Computed values

Q: What does r2SCAN give for YCu2In5 in Immm?
A: The interband imaginary permittivity ε″ at 3 eV is 16 and the interband imaginary permittivity ε″ at 5 eV is 4.7.

Task: estimate the r2SCAN result for Ca2ScAu4Ga3 in P-4m2.
Answer: interband imaginary permittivity ε″ at 3 eV 6.9 and interband imaginary permittivity ε″ at 5 eV 6.1

Q: What does r2SCAN give for AgGa5Al4 in C2/m?
A: The interband imaginary permittivity ε″ at 3 eV is 13 and the interband imaginary permittivity ε″ at 5 eV is 2.5.

Task: estimate the r2SCAN result for Y2Pd4Al3 in Cmce.
Answer: interband imaginary permittivity ε″ at 0.5 eV 84, interband imaginary permittivity ε″ at 0.75 eV 57, interband imaginary permittivity ε″ at 1 eV 32, interband imaginary permittivity ε″ at 1.25 eV 27, interband imaginary permittivity ε″ at 1.5 eV 22 and interband imaginary permittivity ε″ at 2 eV 14

Task: estimate the r2SCAN result for Sc2Ag2Zn15 in R-3m.
Answer: interband imaginary permittivity ε″ at 0.5 eV 129, interband imaginary permittivity ε″ at 0.75 eV 59, interband imaginary permittivity ε″ at 1 eV 39, interband imaginary permittivity ε″ at 1.25 eV 26, interband imaginary permittivity ε″ at 1.5 eV 20 and interband imaginary permittivity ε″ at 2 eV 20

Task: estimate the r2SCAN result for CaPt4Ga6 in P-6m2.
Answer: interband imaginary permittivity ε″ at 3 eV 9.8 and interband imaginary permittivity ε″ at 5 eV 7.4

Task: estimate the r2SCAN result for VRuIrAl in F-43m.
Answer: interband imaginary permittivity ε″ at 0.5 eV 16, interband imaginary permittivity ε″ at 0.75 eV 16, interband imaginary permittivity ε″ at 1 eV 12, interband imaginary permittivity ε″ at 1.25 eV 13, interband imaginary permittivity ε″ at 1.5 eV 23 and interband imaginary permittivity ε″ at 2 eV 33

Task: estimate the r2SCAN result for LaCu2Al2 in I4/mmm.
Answer: interband imaginary permittivity ε″ at 0.5 eV 44, interband imaginary permittivity ε″ at 0.75 eV 37, interband imaginary permittivity ε″ at 1 eV 39, interband imaginary permittivity ε″ at 1.25 eV 20, interband imaginary permittivity ε″ at 1.5 eV 15 and interband imaginary permittivity ε″ at 2 eV 15

Q: What does r2SCAN give for SrZn2InAl in I4mm?
A: The interband imaginary permittivity ε″ at 0.5 eV is 38, the interband imaginary permittivity ε″ at 0.75 eV is 22, the interband imaginary permittivity ε″ at 1 eV is 15, the interband imaginary permittivity ε″ at 1.25 eV is 17, the interband imaginary permittivity ε″ at 1.5 eV is 15 and the interband imaginary permittivity ε″ at 2 eV is 23.

Task: estimate the r2SCAN result for V3S in P42/nbc.
Answer: interband imaginary permittivity ε″ at 3 eV 21 and interband imaginary permittivity ε″ at 5 eV 9.0

Task: estimate the r2SCAN result for Mg2CrTiN4 in P2/m.
Answer: interband imaginary permittivity ε″ at 3 eV 11 and interband imaginary permittivity ε″ at 5 eV 7.3

Q: What does r2SCAN give for RhZnGe in I4/mmm?
A: The interband imaginary permittivity ε″ at 0.5 eV is 45, the interband imaginary permittivity ε″ at 0.75 eV is 29, the interband imaginary permittivity ε″ at 1 eV is 21, the interband imaginary permittivity ε″ at 1.25 eV is 19, the interband imaginary permittivity ε″ at 1.5 eV is 17 and the interband imaginary permittivity ε″ at 2 eV is 22.

Q: What does r2SCAN give for Ba2Ni5Si4 in C2/m?
A: The interband imaginary permittivity ε″ at 0.5 eV is 60, the interband imaginary permittivity ε″ at 0.75 eV is 33, the interband imaginary permittivity ε″ at 1 eV is 25, the interband imaginary permittivity ε″ at 1.25 eV is 18, the interband imaginary permittivity ε″ at 1.5 eV is 15 and the interband imaginary permittivity ε″ at 2 eV is 12.

Q: What does r2SCAN give for SrIrPt in Imma?
A: The interband imaginary permittivity ε″ at 0.5 eV is 40, the interband imaginary permittivity ε″ at 0.75 eV is 48, the interband imaginary permittivity ε″ at 1 eV is 49, the interband imaginary permittivity ε″ at 1.25 eV is 44, the interband imaginary permittivity ε″ at 1.5 eV is 43 and the interband imaginary permittivity ε″ at 2 eV is 21.

Q: What does r2SCAN give for Y2NiPt4Al3 in P-4m2?
A: The interband imaginary permittivity ε″ at 0.5 eV is 85, the interband imaginary permittivity ε″ at 0.75 eV is 55, the interband imaginary permittivity ε″ at 1 eV is 35, the interband imaginary permittivity ε″ at 1.25 eV is 29, the interband imaginary permittivity ε″ at 1.5 eV is 24 and the interband imaginary permittivity ε″ at 2 eV is 16.

Task: estimate the r2SCAN result for Y3Mg3Co in Fd-3m.
Answer: interband imaginary permittivity ε″ at 0.5 eV 115, interband imaginary permittivity ε″ at 0.75 eV 61, interband imaginary permittivity ε″ at 1 eV 37, interband imaginary permittivity ε″ at 1.25 eV 21, interband imaginary permittivity ε″ at 1.5 eV 19 and interband imaginary permittivity ε″ at 2 eV 13

Task: estimate the r2SCAN result for LiGe in I41/amd.
Answer: interband imaginary permittivity ε″ at 3 eV 21 and interband imaginary permittivity ε″ at 5 eV 6.1

Task: estimate the r2SCAN+rVV10 result for Pt3RhTe8 in R-3m.
Answer: interband imaginary permittivity ε″ at 3 eV 12 and interband imaginary permittivity ε″ at 5 eV 9.3

Task: estimate the r2SCAN result for MgAg4Sn in Cmmm.
Answer: interband imaginary permittivity ε″ at 3 eV 9.7 and interband imaginary permittivity ε″ at 5 eV 3.2

Q: What does r2SCAN give for BaPt2InGa in P4/nmm?
A: The interband imaginary permittivity ε″ at 0.5 eV is 58, the interband imaginary permittivity ε″ at 0.75 eV is 45, the interband imaginary permittivity ε″ at 1 eV is 29, the interband imaginary permittivity ε″ at 1.25 eV is 23, the interband imaginary permittivity ε″ at 1.5 eV is 21 and the interband imaginary permittivity ε″ at 2 eV is 14.

Q: What does r2SCAN+rVV10 give for La2RuSe in P4mm?
A: The interband imaginary permittivity ε″ at 0.5 eV is 26, the interband imaginary permittivity ε″ at 0.75 eV is 23, the interband imaginary permittivity ε″ at 1 eV is 22, the interband imaginary permittivity ε″ at 1.25 eV is 23, the interband imaginary permittivity ε″ at 1.5 eV is 20 and the interband imaginary permittivity ε″ at 2 eV is 11.

Q: What does r2SCAN give for Nb2Rh3In in P4/mmm?
A: The interband imaginary permittivity ε″ at 0.5 eV is 47, the interband imaginary permittivity ε″ at 0.75 eV is 42, the interband imaginary permittivity ε″ at 1 eV is 39, the interband imaginary permittivity ε″ at 1.25 eV is 28, the interband imaginary permittivity ε″ at 1.5 eV is 25 and the interband imaginary permittivity ε″ at 2 eV is 31.

Q: What does r2SCAN give for YPdZn2 in Cmcm?
A: The interband imaginary permittivity ε″ at 0.5 eV is 80, the interband imaginary permittivity ε″ at 0.75 eV is 52, the interband imaginary permittivity ε″ at 1 eV is 42, the interband imaginary permittivity ε″ at 1.25 eV is 28, the interband imaginary permittivity ε″ at 1.5 eV is 20 and the interband imaginary permittivity ε″ at 2 eV is 13.

Q: What does r2SCAN give for Nb2Ga3Ge in C2/m?
A: The interband imaginary permittivity ε″ at 3 eV is 21 and the interband imaginary permittivity ε″ at 5 eV is 12.